Simulation summary

Task: estimate the r2SCAN meta-GGA result for CsSb2F11 (space group P2_1/c).
Answer: mean Bader charge (Cs) 0.97 e, mean Bader charge (Sb) 3.39 e and mean Bader charge (F) -0.71 e

Q: What does r2SCAN meta-GGA give for Sc3Ir2Au (space group P4/mmm)?
A: The volume is 17.5 Å³ per atom.